Simulation summary

| Formula | Symmetry | Theory | Nearest neighbours (Rh–B) [Å] | Nearest neighbours (Mg–B) [Å] |
|---|---|---|---|---|
| Mg2Rh5B3 | P4/mbm | r2SCAN | 2.16 | 2.51 |